Computed values

K2PdMg2Cl8 (C2/m) by PBEsol -> average Mg-site bond length (2 nearest neighbors) 2.391 angstrom